| Crystal | Space group | Theory | Result |
|---|---|---|---|
| TlGaCl2F4 | C2/m | r2SCAN | unit-cell volume (Z = 2) 263.9 Å³ |
| Tl4C3 | R-3m | PET-OMat-S (machine-learned potential) | unit-cell volume (hexagonal axes, Z = 3) 418.3 Å³ |
| Ga6PAs2Sb3 | Pm | PBEsol | unit-cell volume 301.1 Å³; number of atoms in the cell 12; volume per atom 25.10 Å³ |
| W2C | Pbcn | r2SCAN | unit-cell volume 149.3 Å³; number of formula units Z 4; volume per atom 12.44 Å³ |
| Rb2MnFeC6N6 | Fm-3m | PET-OMat-S (machine-learned potential) | unit-cell volume 996.9 Å³; number of formula units Z 4 |
| Zr3TeSe3S2 | R3 | PET-OMAD-S (machine-learned potential) | unit-cell volume (hexagonal axes) 675.8 Å³; number of formula units Z 3 |
| Sc3FeCo2 | P4/mmm | r2SCAN | unit-cell volume 96.84 Å³; number of formula units Z 1 |
| NiNbO4 | C2/m | r2SCAN | unit-cell volume 286.2 Å³; number of formula units Z 4 |
| CoAg | P63/mmc | PBEsol | unit-cell volume 54.88 Å³; number of atoms in the cell 4; volume per atom 13.72 Å³ |
| Mg2CdHgTe4 | P3m1 | PBEsol | unit-cell volume (8 atoms) 271.0 Å³; volume per atom 33.87 Å³ |
| LaRh3Si2 | P6/mmm | PBEsol | unit-cell volume 97.72 Å³; number of formula units Z 1; volume per atom 16.29 Å³ |
| simple cubic Bi | - | RPBE | unit-cell volume 35.89 Å³; number of atoms in the cell 1; volume per atom 35.89 Å³ |
| Ba3ZrNb2O9 | P4/mmm | PBEsol | unit-cell volume (Z = 1) 209.5 Å³; volume per atom 13.97 Å³ |
| Ca2V2O7 | P-1 | r2SCAN+rVV10 | unit-cell volume (Z = 2) 283.4 Å³; volume per atom 12.88 Å³ |
| β-Sn | I41/amd | SevenNet-0 (machine-learned potential) | unit-cell volume (4 atoms) 115.2 Å³ |
| Zn2Pb3S3Se2 | R-3m | PET-OMat-S (machine-learned potential) | unit-cell volume (hexagonal axes, 30 atoms) 708.9 Å³; volume per atom 23.63 Å³ |
| antifluorite Li2S | - | PBEsol | unit-cell volume 180.8 Å³; number of atoms in the cell 12 |
| ZrFeGe2 | Immm | PBE | unit-cell volume (Z = 12) 752.6 Å³; volume per atom 15.68 Å³ |
| K2AlO2F | P-3m1 | HSE06 | unit-cell volume (6 atoms) 76.45 Å³ |
| MgZn5 | P-6m2 | HSE06 | unit-cell volume (6 atoms) 96.94 Å³ |
| TiTaVRh | F-43m | PBEsol | unit-cell volume 236.5 Å³; number of atoms in the cell 16; volume per atom 14.78 Å³ |
| In3PAsSb | C2221 | PBEsol | unit-cell volume 699.5 Å³; number of formula units Z 4; volume per atom 29.15 Å³ |
| ScIn4N5 | I-4m2 | r2SCAN | unit-cell volume 307.2 Å³; number of formula units Z 2 |
| La2MgZn4Ga3 | P-4m2 | r2SCAN | unit-cell volume (Z = 1) 201.5 Å³; volume per atom 20.15 Å³ |